low quartz (O₂Si), defect pair of a substitutional magnesium impurity at the silicon site and interstitial potassium (Mg_Si–Kᵢ) by HSE (remark: the host may rearrange around Mg_Si–K_i(+1); Mg_Si–K_i(+1) may not be converged) -> M_tot (q = +1) 0 μB
cubic O₃Sc₂, defect pair of a substitutional fluorine impurity at the oxygen site and a substitutional nitrogen impurity at the oxygen site (FO–NO) by HSE (remark: the host may rearrange around F_O–N_O(+5)) -> M_tot (q = +5) 1 μB
β-N₄Si₃, defect pair of a substitutional aluminum impurity at the silicon site and a substitutional germanium impurity at the silicon site (AlSi–GeSi) by HSE (remark: Al_Si–Ge_Si(-3) has rearranged away from the named sites; some electrons of Al_Si–Ge_Si(-3) may be the host's own) -> M_tot (q = -3) 0 μB
zinc-blende GeSi, defect pair of a substitutional phosphorus impurity at the silicon site and interstitial fluorine (P_Si–Fᵢ), alloy in an ordered configuration by HSE (remark: P_Si–F_i(+2) can rearrange into a lower defect) -> M_tot (q = +2) 0 μB
AsGa, defect pair of a substitutional silicon impurity at the gallium site and the gallium vacancy (SiGa–VGa) by HSE (remark: another spin is within 0.1 eV) -> M_tot (q = 0) 2 μB